Computed values

Calculations on CsGdCdS3 (Cmcm) with r²SCAN+rVV10 yield a formation energy relative to the convex hull of 9 meV/atom, a cohesive energy of 4.28 eV per atom and a ρ_calc of 4.83 g/cm³.
With r²SCAN+rVV10, we obtain for Bi2S2Se (Immm, No. 71) a formation energy relative to the convex hull of 81 meV/atom, a cohesive energy of 3.16 eV per atom, a ρ_calc of 6.33 g/cm³ and an energy of formation including the spin-orbit interaction of -0.243 eV per atom.